First-principles data

When CaAgAl$_6$ in #123 is calculated with DFT (r2SCAN), the ratio of absorption cross-section to particle volume for a small sphere suspended in water at wavelengths of 400 to 700 nm is 8.1 μm²/μm³ and the ratio of absorption cross-section to particle volume for a small sphere suspended in water at wavelengths of 700 to 1350 nm is 4.2 μm²/μm³.
We ran r2SCAN with spin–orbit coupling on CaV$_2$Al$_4$ in #139 and found that its orbital moment of V for c-axis magnetisation is -0.018 μB and its V orbital magnetic moment (spin quantization axis along a) is -0.017 μB.
When Sc$_3$CuAl$_3$Si$_2$ in #189 is calculated with DFT (r2SCAN), the average Bader volume of Sc is 11.4 Å^3, the average Bader volume of Cu is 24.4 Å^3, the average Bader volume of Al is 11.4 Å^3 and the average Bader volume of Si is 28.8 Å^3.
When K$_2$ScV$_3$F$_{12}$ in #166 is calculated with r2SCAN+U, the E$_{form}$ is -3.35 eV atom⁻¹.